Simulation summary

BaScGaTe4 [P-42m], fixed BaAlGaTe4 cell / PBEsol / min. optical phonon freq. at Γ (imag. as negative): 21.22 cm⁻¹ / mean electronic dielectric constant ε_∞: 8.518 / orientationally averaged refractive index in the long-wavelength limit: 2.919 / linear birefringence (e-ray index minus o-ray index): 0.294
Cu6Zn2N [Fm-3m] / HSE06 / min. optical phonon freq. at Γ (imag. as negative): 94.24 cm⁻¹
B-type Sc2O3, uniaxial strain ε = -0.75% along [001] / r2SCAN / min. optical phonon freq. at Γ (imag. as negative): 121.6 cm⁻¹ / mean electronic dielectric constant ε_∞: 4.628 / orientationally averaged refractive index in the long-wavelength limit: 2.151; vs measured: unstrained Sc2O3 (Ia-3): electronic permittivity = 4 (square of refractive index); unstrained Sc2O3 (phase not stated): refractive index = 1.994 (at 589 nm, only one index listed)
MgZn2S2Te [P3m1] / PBEsol / min. optical phonon freq. at Γ (imag. as negative): 45.02 cm⁻¹
Sr2AlAsO6 [Fm-3m], uniaxial strain ε = +2% along [111] / PBEsol / min. optical phonon freq. at Γ (imag. as negative): 72.11 cm⁻¹
Ca3Sb2S4Te2 [R-3m], (0001) plane strained biaxially by +1.5%, remaining dimensions unchanged / rVV10 / min. optical phonon freq. at Γ (imag. as negative): 23.18 cm⁻¹
Hf3S2SeTe3 [P31m] / rVV10 / min. optical phonon freq. at Γ (imag. as negative): 59.13 cm⁻¹
Hf2TiCoV4Ge4 [Amm2] / r2SCAN / min. optical phonon freq. at Γ (imag. as negative): -35.33 cm⁻¹
Hf2Cr3Mn [R-3m], uniaxial strain ε = +2.4% along [11-20] / HSE06 / min. optical phonon freq. at Γ (imag. as negative): 156.6 cm⁻¹
CrFeCoPb [F-43m], fixed CrFeCoGe cell / PBEsol / min. optical phonon freq. at Γ (imag. as negative): 255.9 cm⁻¹
La3SnO [Pm-3m] / SevenNet-l3i5 (machine-learned potential) / min. optical phonon freq. at Γ (imag. as negative): 15.10 cm⁻¹
BaMgAg2Ta2O8 [P-3] / SevenNet-0 (machine-learned potential) / min. optical phonon freq. at Γ (imag. as negative): -57.79 cm⁻¹